DFT results

1. Ag1 Ta3 (P2/m): r²SCAN volume of the conventional unit cell (Z = 1) 71.13 Å³
2. wurtzite indium monoarsenide (P6₃mc): DFT-LDA volume of the conventional unit cell 110.6 Å³, number of atoms in the cell 4
3. Ag1 B4 Ga3 O12 (R32): r²SCAN volume of the conventional unit cell (hexagonal axes, Z = 3) 573.0 Å³
4. Mo1 O6 Sc2 V1 (R3): r²SCAN+U volume of the conventional unit cell (hexagonal axes) 341.4 Å³, number of atoms in the cell 30, volume per atom 11.38 Å³
5. Pt3 Rh1 Sb4 (P2/m): r²SCAN volume of the conventional unit cell (8 atoms) 163.2 Å³
6. SrCdHf2O6 (Pmn21): r²SCAN volume of the conventional unit cell 261.2 Å³, number of formula units Z 2, volume per atom 13.06 Å³
7. InIrF6 (R-3): r²SCAN volume of the conventional unit cell (hexagonal axes) 318.5 Å³, number of atoms in the cell 24
8. Cl2 Cu1 F4 Ti1 (I4̄m2): r²SCAN+U volume of the conventional unit cell 281.9 Å³, number of formula units Z 2
9. Hf1 Mn1 O6 Y2 (P2₁/c): r²SCAN+U volume of the conventional unit cell 252.2 Å³, number of formula units Z 2, volume per atom 12.61 Å³
10. Al1 Ga5 Sb6 (P3m1): PET-OMAD-S (machine-learned potential) volume of the conventional unit cell 343.4 Å³, number of formula units Z 1
11. Al6 Co1 Pt1 Rh4 (Amm2): PET-OMat-S (machine-learned potential) volume of the conventional unit cell 322.4 Å³, number of formula units Z 2
12. dibarium titanate (I4/mmm): PW91 volume of the conventional unit cell (14 atoms) 219.1 Å³
13. rock-salt gallium monophosphide: HISS volume of the conventional unit cell (Z = 4) 131.6 Å³
14. Au1 Cd4 (I4/m): SevenNet-l3i5 (machine-learned potential) volume of the conventional unit cell 208.6 Å³, number of formula units Z 2
15. Cu2 Ga1 S4 Tl1 (I4̄): MACE-MPA-0+D3(BJ) (machine-learned potential) volume of the conventional unit cell (Z = 2) 321.4 Å³
16. Li1 Np1 Sb2 (P4/nmm): r²SCAN volume of the conventional unit cell (Z = 2) 203.3 Å³